Calculated properties

* Mg3La3AlGa2Si3 (C2): HSE06 unit cell volume 565.3 Å³, number of formula units Z 2
* trigonal HgPbSeTe (P3m1): revTPSS unit cell volume (Z = 1) 148.8 Å³
* orthorhombic TiWO4 (Cmmm): PET-OMAD-S (machine-learned potential) unit cell volume 128.8 Å³, number of formula units Z 2, volume per atom 10.74 Å³
* tetragonal CuAgAuPd (P4mm): PBEsol unit cell volume (4 atoms) 59.37 Å³
* rhombohedral CH6BF4N3 (R3m): r2SCAN+D3(BJ) unit cell volume (hexagonal axes, 45 atoms) 395.3 Å³
* CaTiCl6 (R-3m): PBEsol unit cell volume (hexagonal axes, 24 atoms) 865.9 Å³, volume per atom 36.08 Å³
* orthorhombic AgPt3Ca4 (Pmm2): r2SCAN unit cell volume 188.3 Å³, number of formula units Z 1
* trigonal Al2C (P-3m1): r2SCAN unit cell volume 1019 Å³, number of atoms in the cell 78
* zinc-blende InP (F-43m): r2SCAN+D4 unit cell volume (Z = 4) 203.9 Å³
* rhombohedral MoPbF6 (R-3m): PET-OMat-S (machine-learned potential) unit cell volume (hexagonal axes) 352.8 Å³, number of formula units Z 3
* monoclinic TaHfSr2O6 (C2/m): PBEsol unit cell volume 264.3 Å³, number of atoms in the cell 20, volume per atom 13.21 Å³
* hexagonal CoFe2Mn (P-6m2): MEAM (force field) unit cell volume (4 atoms) 46.90 Å³